DFT results

[r²SCAN] NpNi (Fd-3m), 237Np Mössbauer spectrum: neptunium isomer shift referenced to NpAl2 = -8 mm/s, nuclear quadrupole coupling constant of neptunium = 0.00 mm/s
[r²SCAN] Li3MnNp3Se8 (R-3m, No. 166), Np-237 Moessbauer spectrometry: neptunium isomer shift referenced to NpAl2 = 12 mm/s
[r²SCAN] Fr2NaNpCl6 (Fm-3m), 237Np Mössbauer spectrum: neptunium isomer shift referenced to NpAl2 = 29 mm/s
[r²SCAN] Ce2UNpN4 (P2/m), 237Np Mössbauer spectrum: neptunium isomer shift referenced to NpAl2 = -4 mm/s
[r2SCAN+rVV10] Rb3Np2PuS6 (C2/m, No. 12), Np-237 Moessbauer spectrometry: neptunium isomer shift referenced to NpAl2 = 21 mm/s
[r²SCAN] Li3NpS4 (P2/c, No. 13), Np-237 Moessbauer spectrometry: neptunium isomer shift referenced to NpAl2 = -22 mm/s
[r2SCAN+rVV10] KAuNpTe3 (Cmcm, No. 63), Np-237 Moessbauer spectrometry: neptunium isomer shift referenced to NpAl2 = 10 mm/s
[r²SCAN] NpNi4Au (F-43m), 237Np Mössbauer spectrum: neptunium isomer shift referenced to NpAl2 = -15 mm/s
[r²SCAN] RbRhNp2S4 (Cmcm, No. 63), Np-237 Moessbauer spectrometry: neptunium isomer shift referenced to NpAl2 = 16 mm/s
[r2SCAN+rVV10] Tl2MnNpTe4 (P2/m, No. 10), Np-237 Moessbauer spectrometry: neptunium isomer shift referenced to NpAl2 = 6 mm/s